- orthorhombic SnCdSeBr$_2$ [No. 63], gap: HSE06, wavelength: 589, thickness: 500: an independent-particle absorption spectrum (r2SCAN, shifted to HSE06's gap) calculated height of the onset of absorption above the band gap 0.20 eV, refractive index at 589 nm 2.55, birefringence at 589 nm 0.096
- 6H hexagonal perovskite Ta$_2$SrBa$_3$O$_9$, gap: G0W0, wavelength: 233, thickness: 500: an independent-particle absorption spectrum (r2SCAN+rVV10, shifted to G0W0's gap) calculated height of the onset of absorption above the band gap 0.11 eV, refractive index at 233 nm 2.13, birefringence at 233 nm 0.098
- columbite-type magnesium metaniobate, gap: HSE06, wavelength: 589, thickness: 500: an independent-particle absorption spectrum (r2SCAN+rVV10, shifted to HSE06's gap) calculated height of the onset of absorption above the band gap 0.09 eV, refractive index at 589 nm 2.21, birefringence at 589 nm 0.112
- GaGe2Br7 [P-1], gap: HSE06, wavelength: 589, thickness: 500: an independent-particle absorption spectrum (r2SCAN+D4, shifted to HSE06's gap) calculated height of the onset of absorption above the band gap 0.17 eV, spread of the onset of absorption between polarisations 0.07 eV, absorption coefficient at 589 nm 0.00 per μm, limiting solar efficiency of a film 500 nm thick 0.1 %, refractive index at 589 nm 2.17, birefringence at 589 nm 0.076
- monoclinic antimony orthophosphate (SbPO$_4$) [No. 11]: an independent-particle absorption spectrum (r2SCAN, shifted to G0W0's gap) calculated height of the onset of absorption above the band gap 0.42 eV
- rhombohedral TiGaO$_3$I [No. 148]: an independent-particle absorption spectrum (r2SCAN, shifted to G0W0's gap) calculated height of the onset of absorption above the band gap 0.17 eV
- NaMoS2 [P-1], gap: HSE06, wavelength: 589, thickness: 500: an independent-particle absorption spectrum (r2SCAN, shifted to HSE06's gap) calculated height of the onset of absorption above the band gap 0.04 eV, spread of the onset of absorption between polarisations 0.24 eV, absorption coefficient at 589 nm 16.60 per μm, limiting solar efficiency of a film 500 nm thick 30.0 %
- HfSnSeS2 [Pnma], gap: HSE06, wavelength: 589, thickness: 500: an independent-particle absorption spectrum (r2SCAN+rVV10, shifted to HSE06's gap) calculated height of the onset of absorption above the band gap 0.67 eV, spread of the onset of absorption between polarisations 0.65 eV, absorption coefficient at 589 nm 1.41 per μm, limiting solar efficiency of a film 500 nm thick 17.4 %, refractive index at 589 nm 3.40, birefringence at 589 nm 0.166
- rhombohedral Sn$_3$Ir$_2$Te$_3$ (tin iridium telluride) [No. 148], gap: own, wavelength: 589, thickness: 500: r2SCAN+rVV10 calculated height of the onset of absorption above the band gap 0.26 eV, calculated Kane energy of the transition across the least direct gap 2.94 eV, refractive index at 589 nm 4.94, birefringence at 589 nm 0.099
- MoSCl [P-1], gap: HSE06, wavelength: 589, thickness: 500: an independent-particle absorption spectrum (r2SCAN, shifted to HSE06's gap) calculated height of the onset of absorption above the band gap 0.41 eV, spread of the onset of absorption between polarisations 0.49 eV, absorption coefficient at 589 nm 11.15 per μm, limiting solar efficiency of a film 500 nm thick 20.2 %, refractive index at 589 nm 3.67, birefringence at 589 nm 1.670
- monoclinic ZnBa$_2$O$_2$Br$_2$ [No. 12], gap: HSE06, wavelength: 589, thickness: 500: an independent-particle absorption spectrum (r2SCAN+rVV10, shifted to HSE06's gap) calculated height of the onset of absorption above the band gap 0.08 eV, refractive index at 589 nm 1.92, birefringence at 589 nm 0.028
- monoclinic potassium tetrachromate (K$_2$Cr$_4$O$_{13}$) [No. 5], gap: HSE06, wavelength: 589, thickness: 500: an independent-particle absorption spectrum (r2SCAN, shifted to HSE06's gap) calculated height of the onset of absorption above the band gap 0.29 eV, spread of the onset of absorption between polarisations 0.21 eV, absorption coefficient at 589 nm 0.00 per μm, limiting solar efficiency of a film 500 nm thick 1.0 %, refractive index at 589 nm 1.99, birefringence at 589 nm 0.095
- tetragonal AuBr₃Cs perovskite [I4/mmm, No. 139]: an independent-particle absorption spectrum (r2SCAN+rVV10, shifted to HSE06's gap) calculated height of the onset of absorption above the band gap 0.05 eV
- Sc2(CN2)3 [C2/m], gap: HSE06, wavelength: 589, thickness: 500: an independent-particle absorption spectrum (r2SCAN, shifted to HSE06's gap) calculated height of the onset of absorption above the band gap 0.34 eV, spread of the onset of absorption between polarisations 0.10 eV
- cubic barium difluoride [No. 225], gap: HSE06, wavelength: 220, thickness: 500: an independent-particle absorption spectrum (r2SCAN, shifted to HSE06's gap) calculated height of the onset of absorption above the band gap 0.12 eV, spread of the onset of absorption between polarisations 0.00 eV, absorption coefficient at 220 nm 0.00 per μm, limiting solar efficiency of a film 500 nm thick 0.0 %, refractive index at 220 nm 1.57, birefringence at 220 nm 0.000; vs experiment: refractive index = 1.46 (infrared optical material)
- orthorhombic lanthanum tungsten nitride (LaWN$_3$) [No. 33], gap: G0W0, wavelength: 589, thickness: 500: an independent-particle absorption spectrum (r2SCAN, shifted to G0W0's gap) calculated height of the onset of absorption above the band gap 0.33 eV, refractive index at 589 nm 3.88, birefringence at 589 nm 0.685
- monoclinic RbAuI$_3$ (rubidium gold iodide) [No. 12]: an independent-particle absorption spectrum (r2SCAN+rVV10, shifted to HSE06's gap) calculated height of the onset of absorption above the band gap 0.07 eV
- r-boron nitride, gap: HSE06, wavelength: 589, thickness: 500: an independent-particle absorption spectrum (r2SCAN, shifted to HSE06's gap) calculated height of the onset of absorption above the band gap 0.55 eV, spread of the onset of absorption between polarisations 0.00 eV, absorption coefficient at 589 nm 0.00 per μm, limiting solar efficiency of a film 500 nm thick 0.0 %, Abbe number 35.4
- rhombohedral LiAgSn$_2$Te$_3$ (lithium silver tin telluride) [No. 160], gap: HSE06, wavelength: 589, thickness: 500: an independent-particle absorption spectrum (r2SCAN+rVV10, shifted to HSE06's gap) calculated height of the onset of absorption above the band gap 0.24 eV, spread of the onset of absorption between polarisations 0.03 eV, absorption coefficient at 589 nm 62.42 per μm, limiting solar efficiency of a film 500 nm thick 22.9 %, refractive index at 589 nm 5.45, birefringence at 589 nm 0.682
- orthorhombic Ge$_2$SiC$_3$ [No. 36], gap: HSE06, wavelength: 589, thickness: 500: an independent-particle absorption spectrum (r2SCAN, shifted to HSE06's gap) calculated height of the onset of absorption above the band gap 1.40 eV, spread of the onset of absorption between polarisations 0.35 eV, absorption coefficient at 589 nm 0.00 per μm, limiting solar efficiency of a film 500 nm thick 0.1 %, refractive index at 589 nm 2.71, birefringence at 589 nm 0.048
- tetragonal LuUO$_4$ (lutetium uranium oxide) [No. 127], gap: HSE06, wavelength: 589, thickness: 500: an independent-particle absorption spectrum (r2SCAN, shifted to HSE06's gap) calculated height of the onset of absorption above the band gap 0.16 eV, spread of the onset of absorption between polarisations 0.56 eV, absorption coefficient at 589 nm 0.00 per μm, limiting solar efficiency of a film 500 nm thick 2.5 %, refractive index at 589 nm 2.30, birefringence at 589 nm 0.166
- RbB5C [Pm], gap: G0W0, wavelength: 1550, thickness: 500: an independent-particle absorption spectrum (r2SCAN, shifted to G0W0's gap) calculated height of the onset of absorption above the band gap 1.08 eV, refractive index at 1550 nm 2.42, birefringence at 1550 nm 0.023
- orthorhombic KLi$_2$TaO$_4$ (potassium lithium tantalum oxide) [No. 40], gap: HSE06, wavelength: 589, thickness: 500: an independent-particle absorption spectrum (r2SCAN, shifted to HSE06's gap) calculated height of the onset of absorption above the band gap 0.79 eV, spread of the onset of absorption between polarisations 0.13 eV, absorption coefficient at 589 nm 0.00 per μm, limiting solar efficiency of a film 500 nm thick 0.0 %, Abbe number 47.7
- orthorhombic niobium oxide phosphate (NbO(PO$_4$)) [No. 44]: an independent-particle absorption spectrum (r2SCAN, shifted to G0W0's gap) calculated height of the onset of absorption above the band gap 0.20 eV